- I (291 K): heat capacity (measured) 3.2 k_B per atom
- I (mean over range, 273 to 373 K): heat capacity (measured) 3.51 k_B per atom